Computed values

r2SCAN with HSE06 band edges gives C substituting for O in Pb4O(BO3)(PO4) [P21/c] (4e site (0.21, 0.72, 0.16)) a transition level above valence band (+4/+3) of 1.66 eV, a transition level below conduction band (+4/+3) of 2.25 eV, a transition level above valence band (-1/-2) of 2.14 eV and a transition level below conduction band (-1/-2) of 1.77 eV.

DD-RSH-CAM predicts that H at an interstitial site in Y4Zr3O12 [P-1] (remark: further charges may be stable) has a transition level above valence band (+1/-1) of 4.59 eV and a transition level below conduction band (+1/-1) of 2.57 eV.

r2SCAN with HSE06 band edges gives H at an interstitial site in AgHg2GaS4 [I-42m] a transition level above valence band (+1/0) of 1.18 eV and a transition level below conduction band (+1/0) of 0.01 eV.

HSE06 gives H at an interstitial site in ordered Hf0.5Zr0.5O2 [P-1] a transition level above valence band (+1/-1) of 4.02 eV and a transition level below conduction band (+1/-1) of 1.41 eV.

r2SCAN gives Al substituting for Ge neighboring N substituting for O in quartz-type GeO2 (remark: Al_Ge–N_O(+2) has rearranged away from the named sites; the host may rearrange around Al_Ge–N_O(+2)) a transition level above valence band (+2/+1) of 0.46 eV.

DD-RSH-CAM gives La on Hg's site in MgHg3Se4 [P-43m] a transition level above valence band (+1/0) of 1.04 eV and a transition level below conduction band (+1/0) of 0.00 eV.

HSE06 predicts that an Al-on-N antisite in wurtzite AlN [P63mc] has a transition level above valence band (+1/0) of 3.57 eV, a transition level below conduction band (+1/0) of 2.03 eV, a transition level above valence band (0/-1) of 4.01 eV, a transition level below conduction band (0/-1) of 1.59 eV, a transition level above valence band (-1/-2) of 4.62 eV and a transition level below conduction band (-1/-2) of 0.98 eV.

HSE06 gives Al on Si's site next to In on Si's site in diamond cubic Si [Fd-3m] a transition level above valence band (0/-1) of 0.63 eV, a transition level below conduction band (0/-1) of 0.52 eV, a transition level above valence band (-1/-2) of 1.13 eV and a transition level below conduction band (-1/-2) of 0.01 eV.

r2SCAN with HSE06 band edges predicts that a Ge-on-N antisite in BeGeN2 [Pna21] (4a (0.09, 0.63, 0.39)) (remark: further charges may be stable) has a transition level above valence band (0/-1) of 3.08 eV and a transition level below conduction band (0/-1) of 1.95 eV.

DD-RSH-CAM predicts that H at an interstitial site in LiTa3O8 [C2/c] has a transition level above valence band (+1/0) of 5.51 eV, a transition level below conduction band (+1/0) of 0.70 eV, a transition level above valence band (0/-1) of 5.58 eV and a transition level below conduction band (0/-1) of 0.64 eV.

HSE06 gives Ga substituting for Zr neighboring Si substituting for Zr in monoclinic ZrO2 (remark: a level of Ga_Zr–Si_Zr may be missing) a transition level above valence band (0/-1) of 1.03 eV and a transition level below conduction band (0/-1) of 4.18 eV.

r2SCAN with HSE06 band edges predicts that Fe substituting for Cu in Cu2CdGeTeS3 [Cm] has a transition level above valence band (+1/0) of 0.92 eV and a transition level below conduction band (+1/0) of 0.28 eV.

DD-RSH-CAM gives the Cu vacancy in tetragonal Cu2CdGeSe4 a transition level above valence band (0/-1) of 0.05 eV and a transition level below conduction band (0/-1) of 1.16 eV.

HSE06 predicts that F substituting for O in Na3SbO3 [I-43m] has a transition level above valence band (+1/0) of 2.00 eV, a transition level below conduction band (+1/0) of 2.08 eV, a transition level above valence band (0/-1) of 2.89 eV and a transition level below conduction band (0/-1) of 1.20 eV.

HSE06 predicts that La substituting for Ba in perovskite BaZrS3 [Pnma] has a transition level above valence band (+1/0) of 1.81 eV and a transition level below conduction band (+1/0) of 0.00 eV.

HSE06 gives interstitial H in LaInGeS4 [P21] a transition level above valence band (+1/-1) of 1.40 eV and a transition level below conduction band (+1/-1) of 0.78 eV.

HSE06 gives Be substituting for B in Sr2CaBN3 [P4/mmm] a transition level above valence band (0/-1) of 0.00 eV and a transition level below conduction band (0/-1) of 1.70 eV.

HSE06 predicts that interstitial O in ordered In1.5Ga0.5O3 [R-3] has a transition level above valence band (+1/0) of 0.96 eV, a transition level below conduction band (+1/0) of 2.04 eV, a transition level above valence band (0/-2) of 2.97 eV and a transition level below conduction band (0/-2) of 0.03 eV.

HSE06 gives C substituting for O in KBePO4 [Pna21] (4a (0.01, 0.59, 0.01)) a transition level above valence band (-1/-2) of 6.05 eV and a transition level below conduction band (-1/-2) of 1.16 eV.

r2SCAN with HSE06 band edges gives Al substituting for Zn in ZnGa2O4 [Imma] (remark: further charges may be stable) a transition level above valence band (+1/0) of 3.34 eV and a transition level below conduction band (+1/0) of 0.03 eV.

HSE06 gives S substituting for O neighboring interstitial O in monoclinic HfO2 [P21/c] (remark: S_O–O_i(+2) has rearranged away from the named sites; S_O–O_i(0) has rearranged away from the named sites) a transition level above valence band (+2/0) of 2.92 eV and a transition level below conduction band (+2/0) of 2.77 eV.

DD-RSH-CAM gives H at an interstitial site in half-Heusler ZrRhSb a transition level above valence band (+1/-1) of 0.86 eV and a transition level below conduction band (+1/-1) of 0.51 eV.

HSE06 predicts that Sb on Sn's site in SrSnSi3O9 [P-6c2] has a transition level above valence band (+1/-1) of 4.23 eV and a transition level below conduction band (+1/-1) of 1.50 eV.

r2SCAN predicts that P on Si's site in HfSiO4 [I41/amd] (remark: some electrons of P_Si(-3) may be the host's own) has a transition level above valence band (-1/-3) of 5.61 eV.

HSE06 gives N substituting for O in Bi3Ga5O12 [Ia-3d] a transition level above valence band (+1/0) of 0.47 eV, a transition level below conduction band (+1/0) of 3.94 eV, a transition level above valence band (0/-1) of 0.94 eV and a transition level below conduction band (0/-1) of 3.46 eV.

r2SCAN with HSE06 band edges gives Eu substituting for Ba in BaAl4O7 [Pnma] a transition level above valence band (+1/0) of 2.49 eV and a transition level below conduction band (+1/0) of 3.54 eV.

r2SCAN+rVV10 with HSE06 band edges gives interstitial Cu in sulvanite-type Cu3VTe4 [P-43m] a transition level above valence band (+1/0) of 0.70 eV and a transition level below conduction band (+1/0) of 0.39 eV.

HSE06 predicts that F on S's site in Zn2SeS [R3m] has a transition level above valence band (+1/-1) of 2.11 eV and a transition level below conduction band (+1/-1) of 0.51 eV.

r2SCAN with HSE06 band edges predicts that Mg substituting for La in La2O2Se [P-3m1] (remark: further charges may be stable) has a transition level above valence band (0/-1) of 0.56 eV and a transition level below conduction band (0/-1) of 2.82 eV.

HSE06 predicts that interstitial Al in ferroelectric BaAl2O4 has a transition level above valence band (+3/+1) of 4.28 eV, a transition level below conduction band (+3/+1) of 1.52 eV, a transition level above valence band (+1/0) of 4.99 eV and a transition level below conduction band (+1/0) of 0.81 eV.

r2SCAN+rVV10 with HSE06 band edges gives Ho substituting for Au in AuPS4 [P-1] (1h position, fractional coordinates 0.5, 0.5, 0.5) (remark: 4f levels left out) a transition level above valence band (+1/0) of 0.21 eV and a transition level below conduction band (+1/0) of 1.66 eV.

r2SCAN gives C vacancy in 4H-SiC [P63mc] a transition level above valence band (+2/+1) of 1.21 eV, a transition level above valence band (+1/0) of 1.45 eV, a transition level above valence band (0/-1) of 2.23 eV and a transition level above valence band (-1/-2) of 2.35 eV.